Within r²SCAN, MgRh6Ir (Fm-3m) is found to have a reflectance at 450 nm of 75 %, a reflectance at 550 nm of 82 %, a reflectance at 633 nm of 83 % and a reflectance at 650 nm of 83 %.

BaMgRhIn2 (P4/mmm) was studied in r²SCAN, where its reflectance at 450 nm equals 54 %, its reflectance at 550 nm equals 48 %, its reflectance at 633 nm equals 46 % and its reflectance at 650 nm equals 45 %.